Computed values

| Formula | Symmetry | Case | Functional | Result |
|---|---|---|---|---|
| GeS3Y4(101) surface | I4/mmm | terminated by a half-occupied layer of YS over YS and YGe | r2SCAN | tensile surface stress averaged over directions 0.9 N/m |
| Co2Ag3Al3 | P4/mmm | at 10 GPa | vdW-DF-cx | density of states within about 0.2 eV of the Fermi level 0.504 states/eV per atom; spin polarisation near the Fermi level 6.59 %; largest spin moment on one atom 0.251 μB |